DFT results

Y3SnN in Cmcm, no. 63
functional: r2SCAN
field gradient Vzz (Sn): 19.2 ×10²¹ V/m²

Rb2Np2SnSe6 in C2/m, no. 12
functional: r2SCAN+rVV10
mean Bader basin volume (Rb): 29.5 Å³
mean Bader basin volume (Np): 20.6 Å³
mean Bader basin volume (Sn): 24.2 Å³
mean Bader basin volume (Se): 38.1 Å³

Y6AsO12 in R-3, no. 148
functional: r2SCAN
electrons per atom (filled shells, Y 4d): 1.2
band centre from the Fermi level (filled shells, Y 4d): -2.31 eV
electrons per atom (filled shells, As 4s): 0.7
band centre from the Fermi level (filled shells, As 4s): -8.57 eV
electrons per atom (filled shells, As 4p): 1.2
band centre from the Fermi level (filled shells, As 4p): -4.73 eV

Rb3CdB5O10 in P2_1/c, no. 14
functional: r2SCAN
elastic constant (C44): 8.0 GPa
elastic constant (C55): 20.6 GPa
elastic constant (C66): 11.3 GPa
elastic constant (C15): 7.4 GPa
elastic constant (C25): -1.7 GPa
elastic constant (C35): -15.2 GPa

amorphous Ge16Ag13Te71
functional: r2SCAN with HSE06's shift
remark: a learned potential made the glass; this method failed a lab check: Tauc gap, between like materials
computed Tauc gap: 0.400 eV

calcium ferrite-type CaAl2O4 in Pnma
functional: r2SCAN
highest mode slope: 3.4 cm-1/GPa
highest mode Gruneisen parameter: 0.88
least Gruneisen parameter of modes from 50 cm-1: 0.86
bulk modulus: 204 GPa

(100) In3Al2P4As surface in C2, no. 5, 18.2 Å thick film
functional: WC
remark: doubtful: it includes the strain energy of another functional's geometry
surface energy: 1.35 J/m²

LiInSeTe in R3m, no. 160
functional: PBEsol
volume: 28.8 Å³ per atom